Eu(NO3)3 in P2_1/c by r²SCAN+rVV10 => hydrostatic pressure coefficient of the energy gap 43.4 meV/GPa, computed hydrostatic deformation potential of the gap (dE_g/dlnV) -0.97 eV, computed slope of the minimum direct gap vs. ln(V/V0) -0.92 eV, logarithmic volume derivative of the magnetic moment 0.08, B 22.3 GPa
Rb2CaNpO4 in P2/m by r²SCAN+U => average Bader charge of Rb 0.81 e, average Bader charge of Ca 1.56 e, average Bader charge of Np 2.40 e, average Bader charge of O -1.39 e
cubic perovskite strontium metasilicate, hole-type charge carriers by r²SCAN + SOC => thermopower S with 1e+18 carriers/cm³ at 900 K 828 μV/K, thermopower S with 1e+19 carriers/cm³ at 900 K 630 μV/K, thermopower S with 1e+20 carriers/cm³ at 900 K 432 μV/K, thermopower S with 1e+21 carriers/cm³ at 900 K 237 μV/K
Ni2As in P4/nmm by PET-OMat-S (machine-learned potential) => lowest zone-center optical phonon frequency (negative if imaginary) 66.98 cm⁻¹
mercury(II) sulfide (HgS) in P6_3/m, electrons as charge carriers by r²SCAN + SOC (remark: The undoped crystal's own electrons and holes change the coefficient by 10 μV/K or more up to 10¹⁸ per cm³ at 300 K, up to 10¹⁹ at 600 K and up to 10¹⁹ at 900 K, and the second set's often at heavier doping and lower temperature too. Those values hang on the gap, and on giving electrons and holes the same relaxation time. r2SCAN usually makes a gap too narrow. HSE06 gives these bands a gap of 0.67 eV) => maximum PF/τ at 300 K 1.1 ×10¹⁰ W/(m K² s), maximum PF/τ at 600 K 2.9 ×10¹⁰ W/(m K² s), maximum PF/τ at 900 K 5.5 ×10¹⁰ W/(m K² s)
ZnInF3 in Cmcm by HSE06 + SOC => σ/τ (undoped, 600 K) 0.11 ×10¹⁸ per Ω m s, σ/τ (undoped, 900 K) 1.6 ×10¹⁸ per Ω m s
CsCl-type TmCd in Pm-3m by r²SCAN => single-crystal elastic constant C11 88.7 GPa, single-crystal elastic constant C12 55.6 GPa, single-crystal elastic constant C44 51.6 GPa
tungsten disulfide/hafnium trisulfide van der Waals heterostructure by r²SCAN+rVV10 => binding energy per unit area 17.99 meV Å⁻², van der Waals gap 3.359 Å, interface dipole 0.03 eV
Co5Ni in P-62m, (10-10) facet, d_slab = 11.1 Å by GGA-PBEsol => mean density of states in a window of roughly ±0.2 eV centred on EF 1.024 states/eV per atom, spin polarisation near the Fermi level -70.06 %, largest local magnetic moment (spin contribution) 1.919 μB
ScTi2O5 in C2/c, (31-4) facet by r²SCAN => surface energy per unit area 1.3 J/m^2
stannite-type copper iron tin selenide, (101) facet, Se-terminated, with Cu beneath, from the bulk band edges by r²SCAN => surface electron affinity 5.8 eV
MgMn2Se3 in Immm, (103) surface, ending in MgMn2Se3 over MgMn2Se3 by r²SCAN => magnetization integrated within the sphere around each topmost Mn atom 4.36 μB
CuSb2Xe2F16 in P2_1/c by r²SCAN+rVV10 => effective density of states in the valence band at 300 K 9.6e+20 cm⁻³, VB1–VB2 splitting in the spin channel of the VBM 0.00 eV, energy separation between the spin-up and spin-down valence-band maxima 0.78 eV
CuMnGaO3 in P3m1 by r²SCAN+U => bulk modulus B0 143 GPa
Ba2Zn4Ga3Ge in C222 by HSE03 => mean density of states in a window of roughly ±0.4 eV centred on EF 0.407 states/eV per atom
zirconium disulphide (ZrS2) in R-3m by r²SCAN + SOC (remark: The undoped crystal's own electrons and holes change the coefficient by 10 μV/K or more up to 10¹⁸ per cm³ at 900 K, and the second set's often at heavier doping and lower temperature too. Those values hang on the gap, and on giving electrons and holes the same relaxation time. r2SCAN usually makes a gap too narrow. HSE06 gives these bands a gap of 1.62 eV) => thermopower S (undoped, a direction, 600 K) -668 μV/K, thermopower S (undoped, a direction, 900 K) -411 μV/K, intrinsic c-axis thermopower at 600 K 715 μV/K, intrinsic c-axis thermopower at 900 K 544 μV/K
InGaScAsS3 in Cm by LDA => mixing energy relative to Ga2ScAsS3 and In2ScAsS3 in the Cm structure 15.43 meV/atom
CrAlP in I4mm by r²SCAN => hydrostatic pressure coefficient of the energy gap 1.0 meV/GPa, computed hydrostatic deformation potential of the gap (dE_g/dlnV) -0.16 eV, computed slope of the minimum direct gap vs. ln(V/V0) -0.85 eV, B 164 GPa
La6PdAg5 in Cmmm by r²SCAN => average atomic basin volume of lanthanum from Bader analysis 24.5 Å^3, average atomic basin volume of palladium from Bader analysis 30.2 Å^3, average atomic basin volume of silver from Bader analysis 29.9 Å^3
EuSn in Cmcm, (010) facet, Eu-terminated, with Sn beneath by r²SCAN => E_vac − EF 2.4 eV
YGaSe3 in P3m1 by PBEsol on HSE06 bands + SOC => isotropically averaged electron mobility μe at 300 K 356.5 cm²/Vs, electron mobility perpendicular to the c axis at 300 K 390.7 cm²/Vs, c-axis electron mobility at 300 K 288.2 cm²/Vs, directionally averaged hole mobility at 300 K 33.26 cm²/Vs, basal-plane hole mobility at 300 K 46.14 cm²/Vs, hole mobility along the c axis at 300 K 7.486 cm²/Vs
Ag2C2N2TeSe in P3m1 by r²SCAN => V/N 28 Å3/atom
V4OF11 in P1 by r²SCAN+U => electron effective mass 9.30 m_e
YMgCu4 in F-43m by r²SCAN => single-crystal elastic constant C11 156 GPa, single-crystal elastic constant C12 76.3 GPa, single-crystal elastic constant C44 56.9 GPa